compound, space group, method, energy of formation [eV per atom]
Mg4Pt4Sr3, Immm, r²SCAN, -0.79